With r2SCAN+U+rVV10, we obtain for Fr3MnO4 (No. 44) an average spin moment per Mn atom including induced moments of 2 Bohr magnetons.

With r2SCAN+U+rVV10, we obtain for KLi2TiCl6 (P-1) an average spin moment per Ti atom including induced moments of 1 Bohr magnetons.

With r2SCAN+U, we obtain for MgO6Ti2V (No. 146) an average spin moment per V atom including induced moments of 3 Bohr magnetons.

Calculations on CsFeScTe3 (No. 11) with r2SCAN+rVV10 yield an average spin moment per Fe atom including induced moments of 4 Bohr magnetons.

Calculations on AgGd2RbS4 (No. 63) with r2SCAN+rVV10 yield an average spin moment per Gd atom including induced moments of 7 Bohr magnetons.

Calculations on Cl2GdI (No. 12) with r2SCAN+rVV10 yield an average spin moment per Gd atom including induced moments of 7 Bohr magnetons.

With r2SCAN+U, we obtain for Fe2O7PV (No. 8) an average spin moment per Fe atom including induced moments of 4 Bohr magnetons.

Calculations on K2O12RhTe3 (No. 166) with r²SCAN yield an average spin moment per Rh atom including induced moments of 0.96 Bohr magnetons.